{"compound": "ZnCd2Se2S", "space_group": "Cmc21", "system": "oxygen at an interstitial site (O(i))", "method": "r2SCAN+rVV10", "binding energy (BE) of one additional O atom [eV]": 0.14, "partial atomic volume of a single added O atom [Å3]": 9.4, "change in total cell magnetisation on addition of one oxygen atom [Bohr magnetons]": 0.00}
{"compound": "GaCo5", "space_group": "C2/m", "system": "oxygen at an interstitial site (O(i))", "method": "r2SCAN meta-GGA", "binding energy (BE) of one additional O atom [eV]": 0.49, "partial atomic volume of a single added O atom [Å3]": 9.1, "change in total cell magnetisation on addition of one oxygen atom [Bohr magnetons]": -0.01}